Simulation summary

CaZnPH (P63mc) by HSE06 hybrid DFT -> theoretical min. direct gap 2.812 eV